DFT results

With AFQMC on cohesion (against r2SCAN), we obtain for RbAl(SeO4)2 [#147] a cohesive energy correction ΔE_coh from AFQMC of 0.00 eV atom⁻¹.

With AFQMC on cohesion (against r2SCAN), we obtain for BaSi7P10 [#1] a cohesive energy correction ΔE_coh from AFQMC of 0.12 eV atom⁻¹.